Simulation summary

We ran r²SCAN on Pd7Co [Fm-3m] and found that its magnetic moment is 5.04 μB/formula unit.
We ran r²SCAN on NiSnCl6 [R-3] (remark: another spin order may be lower) and found that its magnetic moment is 2.0 μB/formula unit.
We ran r²SCAN on NpOS [P4/nmm] and found that its magnetic moment is 3.0 μB/formula unit.
When Cu2VO3(AsO4) [Cm] is calculated with r2SCAN+U, the magnetic moment is 0.00 μB/formula unit.
We ran LDA (VWN) on MgCo4Zn3 [P4/mmm] (remark: another spin order may be lower) and found that its magnetic moment is 4.90 μB/formula unit.
When LiLaO2 [P3m1] is calculated with r²SCAN, the magnetic moment is 0.00 μB/formula unit.
We ran r²SCAN on Ni3SnTe5 [P2/m] and found that its magnetic moment is 0.00 μB/formula unit.
We ran r²SCAN on FeMn4Ge3 [P4/mmm] (remark: another spin order may be lower) and found that its magnetic moment is 16.04 μB/formula unit.
We ran r²SCAN on full-Heusler ScCo2Si and found that its magnetic moment is 0.00 μB/formula unit.
We ran rev-vdW-DF2 on Sn3VSe3Te5 [P3m1] (remark: another spin order may be lower) and found that its magnetic moment is 1.61 μB/formula unit.
When Th2OSe3 [P-3m1] is calculated with r2SCAN+rVV10, the magnetic moment is 0.00 μB/formula unit.
When alpha-SnSe is calculated with vdW-DF3-opt2, the magnetic moment is 0.00 μB/formula unit.
We ran r2SCAN+rVV10 on KAgNpBr6 [P-31c] and found that its magnetic moment is 3.00 μB/formula unit.
We ran r²SCAN on BaFeNiCuGe2 [P-6m2] and found that its magnetic moment is 0.00 μB/formula unit.
We ran r2SCAN+U on SrCa2N2 [Ibca] and found that its magnetic moment is 0.00 μB/formula unit.
When Pb2TiRuO6 [P4/mmm] is calculated with HSE06 (remark: another spin order may be lower), the magnetic moment is 2.0 μB/formula unit.
We ran GGA-PBE on ScCo2 [Fd-3m] and found that its magnetic moment is 1.78 μB/formula unit.
We ran r²SCAN on Bi16Ti14RuWO56 [C2] and found that its magnetic moment is 0.00 μB/formula unit.
We ran r²SCAN on Mn13Fe3 [Amm2] and found that its magnetic moment is 57.65 μB/formula unit.
We ran r²SCAN on NiCu [Amm2] and found that its magnetic moment is 0.39 μB/formula unit.
When La2Cu6Al11 [R-3m] is calculated with r²SCAN, the magnetic moment is 0.00 μB/formula unit.
We ran HSEsol on CsUAuTe3 [Cmcm] (remark: other calculations of this phase find no net moment) and found that its magnetic moment is 2.00 μB/formula unit.
When Ruddlesden-Popper Sr2ZrO4 [I4/mmm] is calculated with r²SCAN, the magnetic moment is 0.00 μB/formula unit.
We ran GGA-PBE on MnMoCN [P-6m2] (remark: another spin order may be lower) and found that its magnetic moment is 2.31 μB/formula unit.
When Tl3Co4F13 [I4/mmm] is calculated with r²SCAN, the magnetic moment is 0.00 μB/formula unit.
When AgPbF [F-43m] is calculated with r²SCAN, the magnetic moment is 0.00 μB/formula unit.
When La4Pd2ThTe8 [P21] is calculated with r2SCAN+rVV10, the magnetic moment is 0.00 μB/formula unit.
When Ru3Co2Ni [P-3m1] is calculated with r²SCAN (remark: another spin order may be lower), the magnetic moment is 5.25 μB/formula unit.
We ran r²SCAN on MgZrGe [P4/nmm] and found that its magnetic moment is 0.00 μB/formula unit.
We ran r²SCAN on MnCo2Ru2B [P63/mmc] and found that its magnetic moment is 0.00 μB/formula unit.
When Th4AuAs3 [R-3m] is calculated with r2SCAN+rVV10, the magnetic moment is 0.00 μB/formula unit.
When ScTa2O2N3 [Cmcm] is calculated with r²SCAN, the magnetic moment is 0.00 μB/formula unit.